DFT results

DFT-r2SCAN gives As₄Ba₃Hg₂Mn₄ (space group C2/m) a cell volume V of 656.0 Å³ and a number of atoms in the cell of 26.
DFT (LDA) predicts that CoGa₂Ru (space group P4/mmm) has a cell volume V of 49.04 Å³ and a number of formula units Z of 1.